Simulation summary

According to r2SCAN+rVV10, CaI2·2H2O (C2/m, no. 12) has a ρ of 3.10 g cm⁻³, a decomposition energy ΔE_d (compound minus competing phases) of 3 meV/atom and an atomisation energy per atom of 3.59 eV atom⁻¹. At the DFT-r2SCAN level, Y2Ru2In (P4/mbm, no. 127) shows a calculated E_gap of 0.00 eV.